Calculated properties

Tl2InVBr6 in P-1, no. 2 was studied in r²SCAN+U+rVV10 shifted to the HSE06 gap, where its theoretical E_onset − Eg equals 0.03 eV, its absorption threshold for vertical transitions at α = 10 μm⁻¹ equals 1.75 eV, its direct absorption coefficient at 589 nm equals 0.63 per μm and its ideal solar cell efficiency for a 0.5 μm thick absorber with direct absorption only equals 24.9 %. Within r²SCAN+U+rVV10 shifted to the HSE06 gap, RbHgFe2Cl8 in C2/m, no. 12 is found to have a theoretical E_onset − Eg of 0.50 eV and an absorption threshold for vertical transitions at α = 10 μm⁻¹ of 1.57 eV. Within r²SCAN+rVV10 shifted to the HSE06 gap, HgGa2Te2S2 in C2, no. 5 is found to have a theoretical E_onset − Eg of 0.32 eV, an absorption threshold for vertical transitions at α = 10 μm⁻¹ of 2.73 eV, a direct absorption coefficient at 589 nm of 2.6 per μm and an ideal solar cell efficiency for a 0.5 μm thick absorber with direct absorption only of 23.0 %. Within r²SCAN+rVV10 shifted to the HSE06 gap, Sr3ScBi3 in C2/m, no. 12 is found to have a theoretical E_onset − Eg of 0.60 eV, an absorption threshold for vertical transitions at α = 10 μm⁻¹ of 1.96 eV, a direct absorption coefficient at 589 nm of 17 per μm and an ideal solar cell efficiency for a 0.5 μm thick absorber with direct absorption only of 17.2 %. Within r²SCAN shifted to the HSE06 gap, MgHfN2 in I41/amd, no. 141 is found to have a theoretical E_onset − Eg of 1.19 eV, an absorption threshold for vertical transitions at α = 10 μm⁻¹ of 3.61 eV, a direct absorption coefficient at 589 nm of 0.011 per μm and an ideal solar cell efficiency for a 0.5 μm thick absorber with direct absorption only of 3.2 %. Li2CeCmMo4O16 in P-4 was studied in r²SCAN+U shifted to the HSE06 gap, where its theoretical E_onset − Eg equals 0.61 eV, its absorption threshold for vertical transitions at α = 10 μm⁻¹ equals 5.16 eV, its direct absorption coefficient at 589 nm equals 0.00 per μm and its ideal solar cell efficiency for a 0.5 μm thick absorber with direct absorption only equals 5.3 %. Within r²SCAN+rVV10 shifted to the HSE06 gap, PdUCl6 in C2/m, no. 12 is found to have a theoretical E_onset − Eg of 0.00 eV, an absorption threshold for vertical transitions at α = 10 μm⁻¹ of 1.84 eV and an ideal solar cell efficiency for a 0.5 μm thick absorber with direct absorption only of 26.4 %. Ba3NiSb2O9 in P63mc, no. 186 was studied in r²SCAN+U shifted to the HSE06 gap, where its theoretical E_onset − Eg equals 0.70 eV, its absorption threshold for vertical transitions at α = 10 μm⁻¹ equals 4.31 eV, its direct absorption coefficient at 589 nm equals 0.00 per μm and its ideal solar cell efficiency for a 0.5 μm thick absorber with direct absorption only equals 4.4 %. Ag3Ga3SiSe8 in P-4 was studied in r²SCAN+rVV10 shifted to the HSE06 gap, where its theoretical E_onset − Eg equals 0.14 eV, its absorption threshold for vertical transitions at α = 10 μm⁻¹ equals 2.95 eV, its direct absorption coefficient at 589 nm equals 0.22 per μm and its ideal solar cell efficiency for a 0.5 μm thick absorber with direct absorption only equals 17.6 %. RhRuF6 in R-3, no. 148 was studied in r²SCAN shifted to the HSE06 gap, where its theoretical E_onset − Eg equals 0.12 eV, its absorption threshold for vertical transitions at α = 10 μm⁻¹ equals 2.68 eV, its direct absorption coefficient at 589 nm equals 0.00 per μm and its ideal solar cell efficiency for a 0.5 μm thick absorber with direct absorption only equals 8.9 %. C8H6O2N2S4 in P-1, no. 2 was studied in r²SCAN+rVV10 shifted to the HSE06 gap, where its theoretical E_onset − Eg equals 0.06 eV, its absorption threshold for vertical transitions at α = 10 μm⁻¹ equals 1.89 eV and its ideal solar cell efficiency for a 0.5 μm thick absorber with direct absorption only equals 24.8 %. Within r²SCAN+rVV10 shifted to the HSE06 gap, CeAgTeS in R-3m is found to have a theoretical E_onset − Eg of 0.41 eV, an absorption threshold for vertical transitions at α = 10 μm⁻¹ of 3.87 eV, a direct absorption coefficient at 589 nm of 0.00 per μm and an ideal solar cell efficiency for a 0.5 μm thick absorber with direct absorption only of 7.0 %. TlCu2TeCl8 in P-1, no. 2 was studied in r²SCAN+rVV10 shifted to the HSE06 gap, where its theoretical E_onset − Eg equals 0.05 eV, its absorption threshold for vertical transitions at α = 10 μm⁻¹ equals 0.77 eV, its direct absorption coefficient at 589 nm equals 1.2 per μm and its ideal solar cell efficiency for a 0.5 μm thick absorber with direct absorption only equals 16.5 %. Within r²SCAN shifted to the HSE06 gap, Tl2Cr2GeS6 in C2/m, no. 12 is found to have a theoretical E_onset − Eg of 0.43 eV, an absorption threshold for vertical transitions at α = 10 μm⁻¹ of 2.32 eV, a direct absorption coefficient at 589 nm of 5.5 per μm and an ideal solar cell efficiency for a 0.5 μm thick absorber with direct absorption only of 20.6 %. Within r²SCAN+rVV10 shifted to the HSE06 gap, C10H9Br4N3Pt in P21/m is found to have a theoretical E_onset − Eg of 0.15 eV, an absorption threshold for vertical transitions at α = 10 μm⁻¹ of 2.47 eV, a direct absorption coefficient at 589 nm of 1.1 per μm and an ideal solar cell efficiency for a 0.5 μm thick absorber with direct absorption only of 19.7 %. Ag4TeO5 in I4/m, no. 87 was studied in r²SCAN shifted to the HSE06 gap, where its theoretical E_onset − Eg equals 0.14 eV, its absorption threshold for vertical transitions at α = 10 μm⁻¹ equals 1.68 eV, its direct absorption coefficient at 589 nm equals 21 per μm and its ideal solar cell efficiency for a 0.5 μm thick absorber with direct absorption only equals 25.3 %.